Computed values

SrCaAuAs in F-43m | PBEsol | lowest optical phonon at the zone centre (negative if imaginary): 64.77 cm⁻¹ | mean linear thermal expansion coefficient at 300 K: 17.94 10⁻⁶/K | mean Grüneisen parameter at 300 K: 1.726 | heat capacity at constant pressure at 300 K: 100.00 J/(mol K) | entropy at 298.15 K: 181.24 J/(mol K)
NbCu in P4/nmm | PBEsol+DMFT | electronic heat capacity coefficient γ: 6.022 mJ/(mol K²)
TiNbWAl(110) slab in P4mm, thickness t = 4.6 Å | PBEsol+DMFT | electronic heat capacity coefficient γ: 10.880 mJ/(mol K²)
CuNb3O8 in P-1 | r²SCAN, harmonic | ratio of the lowest phonon gap's upper edge to its lower (1 if there is no gap) by r2SCAN: 1 | zero-point energy by r2SCAN: 68.0 meV per atom | vibrational entropy at 298 K by r2SCAN: 242 J/(mol K)
zinc-blende GaAs in F-43m | PBEsol | mean linear thermal expansion coefficient at 300 K: 6.073 10⁻⁶/K | mean Grüneisen parameter at 300 K: 0.744 | heat capacity at constant pressure at 300 K: 46.70 J/(mol K) | entropy at 298.15 K: 66.22 J/(mol K) [expt.: linear thermal expansion coefficient 5.7 10⁻⁶/K (rounded guide value), Grüneisen parameter 0.75 (high-temperature value, thermal expansion), heat capacity 50.6 J/(mol K) (zincblende, 300 K), standard entropy 15.34 cal/(mol K) (single crystal, 298 K)]
NiScON in P4/mmm | r²SCAN | vibrational entropy (50 K): 2.0 J/(mol K) | vibrational entropy (100 K): 14.0 J/(mol K) | vibrational entropy (200 K): 45.6 J/(mol K) | vibrational entropy (298 K): 74.0 J/(mol K) | vibrational entropy (600 K): 135.2 J/(mol K) | vibrational entropy (1000 K): 184.4 J/(mol K)
Cu2NS4 in C2/m | r²SCAN+rVV10, harmonic | ratio of the lowest phonon gap's upper edge to its lower (1 if there is no gap) by r2SCAN: 1.28 | zero-point energy by r2SCAN: 48.2 meV per atom | vibrational entropy at 298 K by r2SCAN: 208.6 J/(mol K)
Sr2CuAuSb2 in P-6m2 | r²SCAN+rVV10 | energy above hull: 14 meV/atom | cohesive energy: 3.81 eV/atom | states at Fermi level: 0.02 per eV per atom | unenhanced Sommerfeld coefficient: 0.36 mJ/(mol K²) | density: 7.01 g/cm³ | formation energy with spin-orbit coupling: -0.905 eV/atom